When ordered MgSe<sub>0.5</sub>S<sub>0.5</sub> (space group #115) is calculated with r2SCAN meta-GGA, the mean onsite force constant of the magnesium atoms is 104 N/m, the mean onsite force constant of the selenium atoms is 118 N/m and the mean onsite force constant of the sulfur atoms is 119 N/m.
When AlN is calculated with r2SCAN meta-GGA, the mean onsite force constant of the aluminum atoms is 352 N/m and the mean onsite force constant of the nitrogen atoms is 349 N/m.
We ran r2SCAN+U on orthorhombic CrDyO<sub>3</sub> and found that its mean onsite force constant of the dysprosium atoms is 233 N/m, its mean onsite force constant of the chromium atoms is 380 N/m and its mean onsite force constant of the oxygen atoms is 212 N/m.
When Heusler SnCuRh<sub>2</sub> (space group #225) is calculated with r2SCAN meta-GGA, the mean onsite force constant of the rhodium atoms is 154 N/m, the mean onsite force constant of the copper atoms is 110 N/m and the mean onsite force constant of the tin atoms is 204 N/m.
When Ba3Ho2Cu2PtO10 (space group C2/m) is calculated with r2SCAN meta-GGA, the mean onsite force constant of the barium atoms is 106 N/m, the mean onsite force constant of the holmium atoms is 234 N/m, the mean onsite force constant of the copper atoms is 203 N/m, the mean onsite force constant of the platinum atoms is 713 N/m and the mean onsite force constant of the oxygen atoms is 166 N/m.
When PdRb<sub>2</sub>P<sub>2</sub> (space group #63) is calculated with r2SCAN+rVV10, the mean onsite force constant of the rubidium atoms is 30 N/m, the mean onsite force constant of the palladium atoms is 140 N/m and the mean onsite force constant of the phosphorus atoms is 138 N/m.
When SnRh<sub>2</sub>Ca (space group #225) is calculated with r2SCAN meta-GGA, the mean onsite force constant of the calcium atoms is 141 N/m, the mean onsite force constant of the rhodium atoms is 104 N/m and the mean onsite force constant of the tin atoms is 128 N/m.
We ran r2SCAN meta-GGA on Al2AsP (space group P-4m2) and found that its mean onsite force constant of the aluminum atoms is 170 N/m, its mean onsite force constant of the arsenic atoms is 187 N/m and its mean onsite force constant of the phosphorus atoms is 188 N/m.
We ran r2SCAN+U+rVV10 on MoOCl<sub>3</sub> (space group #14) and found that its mean onsite force constant of the molybdenum atoms is 538 N/m, its mean onsite force constant of the oxygen atoms is 322 N/m and its mean onsite force constant of the chlorine atoms is 102 N/m.
We ran r2SCAN meta-GGA on NaIO<sub>2</sub>F<sub>2</sub> (space group #63) and found that its mean onsite force constant of the sodium atoms is 51 N/m, its mean onsite force constant of the iodine atoms is 649 N/m, its mean onsite force constant of the oxygen atoms is 249 N/m and its mean onsite force constant of the fluorine atoms is 91 N/m.
When Sc<sub>2</sub>SbTe (space group #194) is calculated with r2SCAN+rVV10, the mean onsite force constant of the scandium atoms is 95 N/m, the mean onsite force constant of the antimony atoms is 144 N/m and the mean onsite force constant of the tellurium atoms is 102 N/m.
We ran r2SCAN+rVV10 on ThBaBr<sub>6</sub> (space group #51) and found that its mean onsite force constant of the barium atoms is 71 N/m, its mean onsite force constant of the thorium atoms is 130 N/m and its mean onsite force constant of the bromine atoms is 62 N/m.
We ran r2SCAN+rVV10 on SnAg<sub>3</sub>Cl<sub>8</sub> (space group #21) and found that its mean onsite force constant of the silver atoms is 61 N/m, its mean onsite force constant of the tin atoms is 223 N/m and its mean onsite force constant of the chlorine atoms is 70 N/m.
We ran r2SCAN meta-GGA on Ga<sub>2</sub>EuSi<sub>2</sub>O<sub>8</sub> (space group #147) and found that its mean onsite force constant of the europium atoms is 85 N/m, its mean onsite force constant of the gallium atoms is 396 N/m, its mean onsite force constant of the silicon atoms is 746 N/m and its mean onsite force constant of the oxygen atoms is 320 N/m.
When Gd3AuO6 (space group P-1) is calculated with r2SCAN meta-GGA, the mean onsite force constant of the gadolinium atoms is 214 N/m, the mean onsite force constant of the gold atoms is 454 N/m and the mean onsite force constant of the oxygen atoms is 176 N/m.
We ran r2SCAN meta-GGA on Sr4NF5 (space group Immm) and found that its mean onsite force constant of the strontium atoms is 124 N/m, its mean onsite force constant of the nitrogen atoms is 109 N/m and its mean onsite force constant of the fluorine atoms is 65 N/m.